Calculated properties

Calculations on ordered Ba0.5Ca0.5 (space group #221) with anisotropic Eliashberg theory in PBEsol yield a T_c (aniso. Eliashberg) of 0.1 K.